DFT results

Nd2YIn3O9 (P63cm) | r²SCAN+rVV10 | cell volume (30 atoms) 438.3 Å³
YFePoO6 (P-31c) | r²SCAN+U | cell volume 236.5 Å³ | number of formula units Z 2 | volume per atom 13.14 Å³
MnAlB$_{3}$O$_{7}$ (Cmme) | r²SCAN+U | cell volume 396.0 Å³ | number of formula units Z 4 | volume per atom 8.250 Å³
CsSn4Bi3 (P4/mmm) | LDA | cell volume 283.5 Å³ | number of atoms in the cell 8
CuZn2Al6 (P-62m) | HSE06 | cell volume 141.1 Å³ | number of formula units Z 1
PtPd6Au2 (C2/m) | r2SCAN | cell volume 279.0 Å³ | number of formula units Z 2 | volume per atom 15.50 Å³
RbKLu$_{2}$P$_{2}$O (I4mm) | MACE-MPA-0 (machine-learned potential) | cell volume 342.2 Å³ | number of atoms in the cell 14 | volume per atom 24.44 Å³
VPt$_{2}$Ga (P6$_{3}$/mmc) | PET-OMat-S (machine-learned potential) | cell volume (Z = 2) 127.9 Å³
TaPt5 (C2/m) | PBEsol | cell volume (12 atoms) 183.3 Å³
antifluorite Li$_{2}$Te (Fm$\bar{3}$m) | PET-OMAD-S (machine-learned potential) | cell volume 268.0 Å³ | number of atoms in the cell 12
AuAg$_{3}$In$_{4}$ (P3m1) | PET-OMat-S (machine-learned potential) | cell volume 173.4 Å³ | number of atoms in the cell 8
Ca$_{2}$Ir$_{9}$B$_{6}$ (P6/mmm) | r2SCAN | cell volume (17 atoms) 234.8 Å³
BeCd$_{3}$SeTe$_{3}$ (Cm) | HSE06 | cell volume 482.4 Å³ | number of formula units Z 2
β-HgS (F-43m) | PBEsol (remark: doubtful) | cell volume 203.8 Å³ | number of atoms in the cell 8 | volume per atom 25.48 Å³
Mg$_{2}$YPO$_{6}$ (R3) | HSE06 | cell volume (hexagonal axes) 305.1 Å³ | number of formula units Z 3
Fe5Co2Pt2Ni (P4/mmm) | PBEsol | cell volume 119.2 Å³ | number of formula units Z 1 | volume per atom 11.92 Å³
Pb$_{3}$ZrNb$_{2}$O$_{9}$ (Cmmm) | r2SCAN | cell volume (Z = 2) 411.2 Å³
SrBi$_{2}$PbO$_{6}$ (R3) | SevenNet-0 (machine-learned potential) | cell volume (hexagonal axes) 508.7 Å³ | number of formula units Z 3 | volume per atom 16.96 Å³
Lu$_{5}$Si$_{3}$ (P6$_{3}$/mcm) | LDA | cell volume 334.6 Å³ | number of atoms in the cell 16
BaCu$_{2}$O$_{3}$ (C2/c) | r2SCAN | cell volume (24 atoms) 356.2 Å³
BiInTe$_{3}$ (Cm) | SCAN+rVV10 | cell volume (Z = 2) 328.3 Å³
Na$_{3}$AlAs$_{2}$ (Ibam) | r²SCAN+rVV10 | cell volume 567.4 Å³ | number of atoms in the cell 24
KLaMgTeO6 (Pc) | r2SCAN | cell volume 249.4 Å³ | number of atoms in the cell 20 | volume per atom 12.47 Å³
Ti$_{3}$Ta$_{3}$C$_{2}$N$_{4}$ (P3m1) | optPBE-vdW | cell volume (Z = 1) 126.1 Å³ | volume per atom 10.51 Å³